DFT results

| Formula | Space group | Theory | Energy at which direct absorption first reaches 1 per micrometre [eV] | Calculated excess of the optical onset over the energy gap [eV] | Energy at which direct absorption first reaches 10 per micrometre [eV] | Direct optical absorption coefficient α at λ = 589 nm [per μm] | Ideal solar cell efficiency for a 0.5 μm thick absorber with direct absorption only [%] |
|---|---|---|---|---|---|---|---|
| C12H9ClFNO3 | P-1 | r²SCAN+rVV10 shifted to the HSE06 gap | 3.62 | 0.14 | 3.77 | 0.00 | 0.8 |
| C8H11Cl2N3O4 | P-1, triclinic | r²SCAN+rVV10 shifted to the HSE06 gap | 4.87 | 0.08 | 5.08 | 0.00 | 0.0 |
| C8H7NO2 | P21 | r²SCAN+rVV10 shifted to the HSE06 gap | 3.57 | 0.06 | 3.57 | 0.00 | 1.0 |
| NbAsPCl13 | Cmc2_1, orthorhombic | r²SCAN+rVV10 shifted to the HSE06 gap | 3.37 | 0.03 | 3.46 | 0.00 | 1.8 |